Calculated properties

Compound	Space group	Method	Result
BaSr6Ca5	C2/m, no. 12	r2SCAN meta-GGA	distance between the nearest strontium and calcium atoms 4.11 Å; closest Ca–Ca contact distance 4.17 Å; distance between the nearest barium and calcium atoms 4.18 Å
CuRh2F11	Iba2, no. 45	r2SCAN+rVV10	distance between the nearest rhodium and fluorine atoms 1.83 Å; distance between the nearest copper and fluorine atoms 1.88 Å
PtTiTe2	P2_1/c, no. 14	r2SCAN+rVV10	distance between the nearest platinum and tellurium atoms 2.64 Å; distance between the nearest platinum and titanium atoms 2.68 Å
Cu7Si2	P-3m1	r2SCAN meta-GGA	distance between the nearest copper and silicon atoms 2.40 Å; closest Cu–Cu contact distance 2.42 Å
MgPt5P	P4/mmm	r2SCAN meta-GGA	distance between the nearest platinum and phosphorus atoms 2.43 Å; distance between the nearest magnesium and platinum atoms 2.76 Å
TlFe2S3	P2_1/m, no. 11	r2SCAN meta-GGA	distance between the nearest iron and sulfur atoms 2.21 Å; distance between the nearest thallium and sulfur atoms 3.24 Å
Au3SiBi	Pmn21	r2SCAN meta-GGA	distance between the nearest gold and silicon atoms 2.38 Å; distance between the nearest gold and bismuth atoms 2.99 Å
NbIr6Al5	Immm	r2SCAN meta-GGA	distance between the nearest iridium and aluminum atoms 2.60 Å; distance between the nearest niobium and iridium atoms 2.67 Å
Tl2NpGeS4	P2/m, no. 10	r2SCAN+rVV10	distance between the nearest neptunium and sulfur atoms 2.65 Å; distance between the nearest germanium and sulfur atoms 2.70 Å; distance between the nearest thallium and sulfur atoms 3.17 Å
TlW(PO4)2	P-1, no. 2	r2SCAN+U	distance between the nearest phosphorus and oxygen atoms 1.48 Å; distance between the nearest tungsten and oxygen atoms 1.92 Å; distance between the nearest thallium and oxygen atoms 3.00 Å
BaHf4N6	Cmcm, no. 63	r2SCAN meta-GGA	distance between the nearest hafnium and nitrogen atoms 2.03 Å; distance between the nearest barium and nitrogen atoms 2.65 Å
Zr10RhSb5	I422	r2SCAN meta-GGA	distance between the nearest rhodium and antimony atoms 2.79 Å; closest Zr–Zr contact distance 2.79 Å; distance between the nearest zirconium and rhodium atoms 2.91 Å; distance between the nearest zirconium and antimony atoms 2.93 Å
Tl3WI2Cl6	P-1	r2SCAN+U+rVV10	distance between the nearest tungsten and chlorine atoms 2.28 Å; distance between the nearest thallium and chlorine atoms 3.10 Å; distance between the nearest thallium and iodine atoms 3.43 Å
Cs11K3	Immm, no. 71	r2SCAN meta-GGA	closest K–K contact distance 4.68 Å; closest Cs–Cs contact distance 4.76 Å; distance between the nearest cesium and potassium atoms 5.04 Å
Ba3GaAs3	Pnma, no. 62	r2SCAN+rVV10	distance between the nearest gallium and arsenic atoms 2.49 Å; distance between the nearest barium and arsenic atoms 3.18 Å
LaOs2Si2	I4/mmm	r2SCAN meta-GGA	distance between the nearest osmium and silicon atoms 2.39 Å; distance between the nearest lanthanum and osmium atoms 3.28 Å